Simulation summary

1. Y₃Sc₄ (space group C2/m): DFT (r2SCAN) magnetic moment per formula unit 0.6 μB
2. Rb2Mg2AsP (space group Amm2): r²SCAN+rVV10 total magnetic moment 0.00 μB per formula unit
3. PrPdSb (space group P6₃/mmc): DFT (r2SCAN) (remark: 4f moments left out) net moment per formula unit 0.00 μB
4. Ti₂Sn₃O₁₀ (space group Cmm2): DFT (r2SCAN) total magnetic moment per formula unit 0.00 μB
5. NiTeO4 (space group I41/a): DFT (r2SCAN) net moment 0.00 μB/formula unit
6. Cs3AuIn6 (space group Pm-3m): DFT (r2SCAN) net magnetic moment 0.00 μB per formula unit
7. sodium yttrium double carbonate (NaY(CO₃)₂) (space group P6̄c2): DFT (r2SCAN) magnetic moment 0.00 μB per formula unit
8. β-cuprous iodide (space group P3̄m1): r²SCAN+D4 magnetic moment 0.00 μB/formula unit